{"formula": "KPb2Br5", "sg": "I4/mcm, No. 140", "xc": "r2SCAN+rVV10", "formation energy [eV per atom]": -1.30}
{"formula": "Mn9Pd10Ge8", "sg": "Cm, No. 8", "xc": "DFT (r2SCAN)", "formation energy [eV per atom]": -0.40}
{"formula": "Cs2CuAuCl2Br4", "sg": "I4/mmm, No. 139", "xc": "DFT (r2SCAN)", "formation energy [eV per atom]": -1.26}
{"formula": "ScRu2B3", "sg": "Cmcm, No. 63", "xc": "DFT (r2SCAN)", "formation energy [eV per atom]": -0.67}